Computed values

Calculations on CaBiNiO(PO₄)₂ (space group Pnma) with r2SCAN+U yield an energy above the hull (EAH) of 92 meV atom⁻¹, a total DOS at the Fermi energy of 0.11 per eV per atom, a band-structure Sommerfeld coefficient γ_band of 3.8 mJ/(mol K²) and a theoretical density of 4.74 g/cm^3.

Calculations on Sr₂Pt₃Al₉ (space group Cmcm) with r2SCAN yield an energy above the hull (EAH) of 9 meV atom⁻¹, an E_coh per atom of 4.59 eV atom⁻¹, a total DOS at the Fermi energy of 0.16 per eV per atom, a band-structure Sommerfeld coefficient γ_band of 5.3 mJ/(mol K²), a theoretical density of 6.74 g/cm^3 and a spin-orbit-corrected formation energy per atom of -0.802 eV atom⁻¹.